Compound	Symmetry	Method	Result
ZrTi6Mo2	#164	r2SCAN	Mo quadrupolar coupling magnitude 5.82 MHz; highest Mo NQR frequency 1.75 MHz
Pd14CuGe	#38	r2SCAN	Ge quadrupolar coupling magnitude 18.4 MHz; highest Ge NQR frequency 3.07 MHz
Ta2NiB2	#127	r2SCAN	Ni quadrupolar coupling magnitude 10.0 MHz; highest Ni NQR frequency 5.01 MHz; electric field gradient (EFG) Vzz at boron nuclei 0.30 ×10²¹ V/m²; asymmetry parameter η of the B EFG tensor 0.84; B quadrupolar coupling magnitude 0.295 MHz; highest B NQR frequency 0.164 MHz
BaCaRhGa	R3m	r²SCAN+rVV10	Ga quadrupolar coupling magnitude 44.4 MHz; highest Ga NQR frequency 22.2 MHz